DFT results

GdTeI (Pmmn), Gd-155 Moessbauer spectrometry by r²SCAN+rVV10 => isomer shift δ at the Gd site referred to a source embedded in SmPd3 0.54 mm/s, Gd Mössbauer quadrupole coupling constant e²qQ 1.36 mm/s, EFG V_zz (Gd) 3.10 ×10²¹ V/m², gadolinium electric field gradient (EFG) asymmetry parameter 0.12